When Cs$_{2}$CaCd$_{2}$Te$_{4}$ [C2/m] is calculated with r2SCAN, the formation energy is -1.18 eV/atom. When Ga$_{2}$Sn$_{2}$O$_{5}$ [Pbcn] is calculated with r2SCAN, the formation energy is -1.75 eV/atom. We ran r²SCAN+rVV10 on dysprosium diselenide (DySe$_{2}$) [P4/nmm] and found that its formation energy is -1.84 eV/atom. When K$_{2}$NaAlP$_{2}$ [Ibam] is calculated with r2SCAN, the formation energy is -0.71 eV/atom.